Q: What does DFT (r2SCAN) give for Y4PtGe8 in Pmm2?
A: The unit cell volume (Z = 1) is 271.7 Å³.